Computed values

Crystal; Space group; Method; Result
orthorhombic Ga4 La1 Ru1; Cmcm, no. 63; r²SCAN; "plasma frequency 3.69 eV; rms Fermi velocity 4.77 ×10⁵ m/s; resistivity times mean free path 18.7 ×10⁻¹⁶ Ω m²; lowest plasma frequency 2.46 eV; highest plasma frequency 4.91 eV; resistivity times mean free path along best axis 10.5 ×10⁻¹⁶ Ω m²"
orthorhombic B4 Ir2 Rh3 Y2; Fmmm, no. 69; r²SCAN; "plasma frequency 2.98 eV; rms Fermi velocity 3.98 ×10⁵ m/s; resistivity times mean free path 23.5 ×10⁻¹⁶ Ω m²; lowest plasma frequency 2.33 eV; highest plasma frequency 3.68 eV; resistivity times mean free path along best axis 16.2 ×10⁻¹⁶ Ω m²"
tetragonal Ag3 Ca2 Ga1 Sn4; P-4m2, no. 115; r²SCAN; "plasma frequency 4.55 eV; rms Fermi velocity 9.17 ×10⁵ m/s; resistivity times mean free path 22.8 ×10⁻¹⁶ Ω m²; lowest plasma frequency 1.52 eV; highest plasma frequency 5.47 eV; resistivity times mean free path along best axis 16.0 ×10⁻¹⁶ Ω m²"
trigonal Mo2 S4 Se2 Ti1; P3m1, no. 156; r²SCAN+rVV10; "plasma frequency 0.35 eV; rms Fermi velocity 1.59 ×10⁵ m/s; resistivity times mean free path 720 ×10⁻¹⁶ Ω m²; lowest plasma frequency 0.20 eV; highest plasma frequency 0.40 eV; resistivity times mean free path along best axis 550 ×10⁻¹⁶ Ω m²"
orthorhombic Ca1 Rh1 Sr1; Pmma, no. 51; r²SCAN; "plasma frequency 2.23 eV; rms Fermi velocity 3.32 ×10⁵ m/s; resistivity times mean free path 34.9 ×10⁻¹⁶ Ω m²; lowest plasma frequency 1.53 eV; highest plasma frequency 2.51 eV; resistivity times mean free path along best axis 27.2 ×10⁻¹⁶ Ω m²"
tetragonal Al1 B2 Ir5 Sc2; P4/mbm, no. 127; r²SCAN; "plasma frequency 1.12 eV; rms Fermi velocity 2.77 ×10⁵ m/s; resistivity times mean free path 130 ×10⁻¹⁶ Ω m²; lowest plasma frequency 0.62 eV; highest plasma frequency 1.73 eV; resistivity times mean free path along best axis 59.7 ×10⁻¹⁶ Ω m²"
Sc4Ru2In5; P2/m; r²SCAN; "plasma frequency 3.94 eV; rms Fermi velocity 4.53 ×10⁵ m/s; resistivity times mean free path 15.6 ×10⁻¹⁶ Ω m²; lowest plasma frequency 3.33 eV; highest plasma frequency 4.73 eV; resistivity times mean free path along best axis 11.7 ×10⁻¹⁶ Ω m²"
rhombohedral Sc2 Ti3 Zn2; R3m, no. 160; r²SCAN; "plasma frequency 1.65 eV; rms Fermi velocity 1.74 ×10⁵ m/s; resistivity times mean free path 33.8 ×10⁻¹⁶ Ω m²; lowest plasma frequency 1.62 eV; highest plasma frequency 1.67 eV; resistivity times mean free path along best axis 33.2 ×10⁻¹⁶ Ω m²"
CoSn; C2/m; r²SCAN; "plasma frequency 2.29 eV; rms Fermi velocity 2.77 ×10⁵ m/s; resistivity times mean free path 28.4 ×10⁻¹⁶ Ω m²; lowest plasma frequency 1.80 eV; highest plasma frequency 2.74 eV; resistivity times mean free path along best axis 21.7 ×10⁻¹⁶ Ω m²"
hexagonal C1 Nb1 P1 V1; P63mc, no. 186; r²SCAN; "plasma frequency 4.29 eV; rms Fermi velocity 4.69 ×10⁵ m/s; resistivity times mean free path 13.0 ×10⁻¹⁶ Ω m²; lowest plasma frequency 4.14 eV; highest plasma frequency 4.57 eV; resistivity times mean free path along best axis 12.2 ×10⁻¹⁶ Ω m²"
ScZr2P2; P4/mbm; r²SCAN; "plasma frequency 1.94 eV; rms Fermi velocity 2.46 ×10⁵ m/s; resistivity times mean free path 33.6 ×10⁻¹⁶ Ω m²; lowest plasma frequency 1.42 eV; highest plasma frequency 2.71 eV; resistivity times mean free path along best axis 17.8 ×10⁻¹⁶ Ω m²"
tetragonal Au1 Nb1 Ta2; P4/mmm, no. 123; r²SCAN; "plasma frequency 4.97 eV; rms Fermi velocity 4.58 ×10⁵ m/s; resistivity times mean free path 9.59 ×10⁻¹⁶ Ω m²; lowest plasma frequency 4.89 eV; highest plasma frequency 5.12 eV; resistivity times mean free path along best axis 9.40 ×10⁻¹⁶ Ω m²"
monoclinic Co1 Fe3 Ga1; Cm, no. 8; r²SCAN; "plasma frequency 5.30 eV; rms Fermi velocity 5.43 ×10⁵ m/s; resistivity times mean free path 12.4 ×10⁻¹⁶ Ω m²; lowest plasma frequency 4.97 eV; highest plasma frequency 5.65 eV; resistivity times mean free path along best axis 11.0 ×10⁻¹⁶ Ω m²"
tetragonal ordered LaIr2Sn0.5Si1.5; P-4m2, no. 115; r²SCAN; "plasma frequency 3.77 eV; rms Fermi velocity 4.90 ×10⁵ m/s; resistivity times mean free path 18.2 ×10⁻¹⁶ Ω m²; lowest plasma frequency 2.23 eV; highest plasma frequency 4.34 eV; resistivity times mean free path along best axis 14.2 ×10⁻¹⁶ Ω m²"
orthorhombic In2 O2 Y5; Imma, no. 74; r²SCAN; "plasma frequency 1.89 eV; rms Fermi velocity 2.72 ×10⁵ m/s; resistivity times mean free path 39.2 ×10⁻¹⁶ Ω m²; lowest plasma frequency 1.58 eV; highest plasma frequency 2.38 eV; resistivity times mean free path along best axis 25.3 ×10⁻¹⁶ Ω m²"
tetragonal Ga1 La2 Rh4 Si3; P-4m2, no. 115; r²SCAN; "plasma frequency 3.76 eV; rms Fermi velocity 4.04 ×10⁵ m/s; resistivity times mean free path 15.2 ×10⁻¹⁶ Ω m²; lowest plasma frequency 1.99 eV; highest plasma frequency 4.39 eV; resistivity times mean free path along best axis 11.3 ×10⁻¹⁶ Ω m²"
tetragonal Al4 Fe5 Ta1; P4/mmm, no. 123; r²SCAN; "plasma frequency 2.17 eV; rms Fermi velocity 2.60 ×10⁵ m/s; resistivity times mean free path 30.0 ×10⁻¹⁶ Ω m²; lowest plasma frequency 1.69 eV; highest plasma frequency 2.37 eV; resistivity times mean free path along best axis 25.9 ×10⁻¹⁶ Ω m²"
cubic B1 In1 Ir3; Pm-3m, no. 221; r²SCAN; "plasma frequency 3.96 eV; rms Fermi velocity 4.42 ×10⁵ m/s; resistivity times mean free path 14.2 ×10⁻¹⁶ Ω m²"
monoclinic La2 Pt2 Zn3; C2/m, no. 12; r²SCAN; "plasma frequency 3.76 eV; rms Fermi velocity 5.10 ×10⁵ m/s; resistivity times mean free path 19.0 ×10⁻¹⁶ Ω m²; lowest plasma frequency 2.66 eV; highest plasma frequency 4.29 eV; resistivity times mean free path along best axis 15.4 ×10⁻¹⁶ Ω m²"
orthorhombic Ir1 La1 Zn2; Cmcm, no. 63; r²SCAN; "plasma frequency 3.94 eV; rms Fermi velocity 4.77 ×10⁵ m/s; resistivity times mean free path 16.5 ×10⁻¹⁶ Ω m²; lowest plasma frequency 2.48 eV; highest plasma frequency 4.70 eV; resistivity times mean free path along best axis 11.7 ×10⁻¹⁶ Ω m²"
tetragonal B2 C2 Nd1; P4/mbm, no. 127; r²SCAN; "plasma frequency 5.20 eV; rms Fermi velocity 7.84 ×10⁵ m/s; resistivity times mean free path 15.3 ×10⁻¹⁶ Ω m²; lowest plasma frequency 5.01 eV; highest plasma frequency 5.30 eV; resistivity times mean free path along best axis 15.1 ×10⁻¹⁶ Ω m²"
Sr2Pd4GaSb3; P-4m2; r²SCAN; "plasma frequency 4.66 eV; rms Fermi velocity 5.91 ×10⁵ m/s; resistivity times mean free path 14.1 ×10⁻¹⁶ Ω m²; lowest plasma frequency 3.74 eV; highest plasma frequency 5.06 eV; resistivity times mean free path along best axis 12.0 ×10⁻¹⁶ Ω m²"
NaSr3Mg8; R3m; r²SCAN; "plasma frequency 3.92 eV; rms Fermi velocity 5.37 ×10⁵ m/s; resistivity times mean free path 19.3 ×10⁻¹⁶ Ω m²"
tetragonal Sb2 Si1 Y4; I-42d, no. 122; r²SCAN+rVV10; "plasma frequency 1.81 eV; rms Fermi velocity 2.46 ×10⁵ m/s; resistivity times mean free path 40.7 ×10⁻¹⁶ Ω m²; lowest plasma frequency 1.80 eV; highest plasma frequency 1.84 eV; resistivity times mean free path along best axis 39.9 ×10⁻¹⁶ Ω m²"
hexagonal C2 Pb1 S1 Sc4; P-6m2, no. 187; r²SCAN; "plasma frequency 3.75 eV; rms Fermi velocity 6.96 ×10⁵ m/s; resistivity times mean free path 27.6 ×10⁻¹⁶ Ω m²; lowest plasma frequency 0.27 eV; highest plasma frequency 4.59 eV; resistivity times mean free path along best axis 18.5 ×10⁻¹⁶ Ω m²"
monoclinic Ag1 Mg4 Sn1; C2/c, no. 15; r²SCAN; "plasma frequency 4.55 eV; rms Fermi velocity 7.18 ×10⁵ m/s; resistivity times mean free path 18.5 ×10⁻¹⁶ Ω m²; lowest plasma frequency 3.80 eV; highest plasma frequency 5.26 eV; resistivity times mean free path along best axis 14.7 ×10⁻¹⁶ Ω m²"
orthorhombic Ga5 Pt3 Zr2; Cmc21, no. 36; r²SCAN; "plasma frequency 3.39 eV; rms Fermi velocity 4.39 ×10⁵ m/s; resistivity times mean free path 20.1 ×10⁻¹⁶ Ω m²; lowest plasma frequency 1.67 eV; highest plasma frequency 5.07 eV; resistivity times mean free path along best axis 9.51 ×10⁻¹⁶ Ω m²"
monoclinic Ga1 Ge3 Zr4; Pm, no. 6; r²SCAN; "plasma frequency 3.04 eV; rms Fermi velocity 4.02 ×10⁵ m/s; resistivity times mean free path 22.9 ×10⁻¹⁶ Ω m²; lowest plasma frequency 2.35 eV; highest plasma frequency 3.73 eV; resistivity times mean free path along best axis 15.4 ×10⁻¹⁶ Ω m²"
cubic Al20 Cr2 Pr1; Fd-3m, no. 227; r²SCAN; "plasma frequency 3.06 eV; rms Fermi velocity 3.88 ×10⁵ m/s; resistivity times mean free path 23.0 ×10⁻¹⁶ Ω m²; spin polarisation of current -10 %"
orthorhombic Au7 Cu5 Y1; Imm2, no. 44; r²SCAN; "plasma frequency 4.92 eV; rms Fermi velocity 7.13 ×10⁵ m/s; resistivity times mean free path 15.4 ×10⁻¹⁶ Ω m²; lowest plasma frequency 4.39 eV; highest plasma frequency 5.20 eV; resistivity times mean free path along best axis 14.4 ×10⁻¹⁶ Ω m²"
monoclinic Ag1 Mg3 Sc1; C2/m, no. 12; r²SCAN; "plasma frequency 3.62 eV; rms Fermi velocity 4.12 ×10⁵ m/s; resistivity times mean free path 17.2 ×10⁻¹⁶ Ω m²; lowest plasma frequency 3.32 eV; highest plasma frequency 3.85 eV; resistivity times mean free path along best axis 15.8 ×10⁻¹⁶ Ω m²"
hexagonal Ag6 Au1 Bi1; P-6m2, no. 187; r²SCAN; "plasma frequency 5.32 eV; rms Fermi velocity 9.33 ×10⁵ m/s; resistivity times mean free path 17.0 ×10⁻¹⁶ Ω m²; lowest plasma frequency 5.10 eV; highest plasma frequency 5.74 eV; resistivity times mean free path along best axis 14.8 ×10⁻¹⁶ Ω m²"